* orthorhombic Ba3Ag2In (space group Cmmm): r2SCAN bulk modulus 25 GPa
* La11AuNb4O28 (space group P1): HSE06 magnetic moment 0.0 μB per atom
* tetragonal ordered Ge0.9Si0.1 (space group I-4): LDA elastic constant C33 131.9 GPa, elastic constant C44 68.28 GPa, Poisson's ratio (Hill average) 0.201, Vickers hardness (empirical estimate) 8.514 GPa, longitudinal speed of sound in a polycrystal 5.357 km/s, transverse speed of sound in a polycrystal 3.279 km/s
* trigonal RaSr2O3 (space group P-3m1): r2SCAN volume 19 Å³ per atom
* Ag2MgP2S6 (space group C2/c), at 300 K: r2SCAN+rVV10 frequency below which heat is carried in 100 nm grains (50%) 45 cm-1, frequency below which heat is carried in 100 nm grains (90%) 146 cm-1
* Na4LiReO6 (space group C2/m): r2SCAN electrons per atom (filled shells, Re 5d) 3.8, band centre from the valence band top (filled shells, Re 5d) -4.60 eV, electrons per atom (filled shells, O 2p) 5.0, band centre from the valence band top (filled shells, O 2p) -1.80 eV
* orthorhombic gadolinium orthoaluminate: vdW-DF3-opt2 isotropic shear modulus 115 GPa, isotropic Young's modulus 289 GPa, isotropic Poisson's ratio 0.252, elastic constant C11 289 GPa, elastic constant C12 120 GPa, elastic constant C13 120 GPa; vs measured: shear modulus = 120 GPa (perovskite, isotropic aggregate value)
* cubic GdRh4Cd (space group F-43m), 155Gd Mössbauer effect: r2SCAN isomer shift against a source in SmPd3 (Gd) 0.33 mm/s, quadrupole coupling (Gd) 0.00 mm/s
* monoclinic Hf2Zr2SnS10 (space group C2/m), two-dimensional (2D) nanosheet, 1-layer-thick film: rVV10 cleavage energy 0.4 J/m²
* tetragonal RbU2O5F (space group P4/mmm): r2SCAN+U energy above hull 38 meV/atom, density 6.82 g/cm³
* Hg0.0625Zn0.375Mg0.5625S/Zn0.8125Cd0.1875Se, pseudomorphic on GaAs(110): HSE06 + SOC electron barrier from the first layer into the second -0.283 eV, hole barrier from the first layer into the second -1.053 eV, theoretical first layer's gap 3.409 eV, theoretical second layer's gap 2.072 eV
* rhombohedral RbAmO2F2 (space group R-3m), biaxially strained by +2.25% in the (11-20) plane, cell otherwise fixed: HSE06 (remark: doubtful) theoretical band gap 2.7 eV
* C12H10CuN12 (space group P-1), -1.5% biaxial strain in the (001) plane: r2SCAN+D4 largest spin moment on one atom 0.678 μB
* orthorhombic Mn5Sn (space group Cmmm): r2SCAN log moment slope with log volume 0.57, hydrostatic bulk modulus 76.9 GPa
* hexagonal W5N6 (space group P63/mcm): r2SCAN percent change of axes for 1 percent of volume (a) 0.34, percent change of axes for 1 percent of volume (c) 0.32
* Ba4Cd3Tl (space group I4/mmm): r2SCAN mean interband ε2 from 800 to 2500 nm 27
* tetragonal MnPtZnGa (space group I-4m2): r2SCAN permittivity at 633 nm (ε1) 11, permittivity at 633 nm (ε2) 24
* L12 TaCo3 (space group Pm-3m): r2SCAN (remark: without LO-TO splitting) highest zone-center phonon 278 cm⁻¹
* Na5Mn2AlF12 (space group P-1), (112) surface: r2SCAN surface energy 0.5 J/m²
* SrNi3Ir2 (space group Cmcm): r2SCAN electrons per atom (filled shells, Ni 3d) 8.8, band centre from the Fermi level (filled shells, Ni 3d) -1.91 eV, electrons per atom (filled shells, Ir 5d) 8.1, band centre from the Fermi level (filled shells, Ir 5d) -3.39 eV
* triclinic InCrSn2Cl8 (space group P-1): r2SCAN+U+rVV10 shifted to the HSE06 gap theoretical onset above band gap 0.18 eV, onset of direct absorption at 10 per μm 4.31 eV, direct absorption at 589 nm 0.00 per μm, efficiency of an ideal solar cell 0.5 μm thick by direct absorption 5.9 %
* triclinic Fe3TiSb2(PO4)6 (space group P1): r2SCAN+U net spin moment (with spin-orbit coupling) 4.00 μB per formula unit
* antiperovskite lithium oxide bromide (space group Pm-3m), p-type carriers: HSE06 + SOC highest power factor over relaxation time (300 K) 30 ×10¹⁰ W/(m K² s), highest power factor over relaxation time (600 K) 77 ×10¹⁰ W/(m K² s), highest power factor over relaxation time (900 K) 110 ×10¹⁰ W/(m K² s)
* monoclinic Fe4RhIr (space group C2/m): r2SCAN volume 13 Å³ per atom